We ran DFT (PBEsol) on LaY2LuO6 [Pm] and found that its lowest optical phonon frequency at Γ (imaginary shown as negative) is 80.87 cm⁻¹.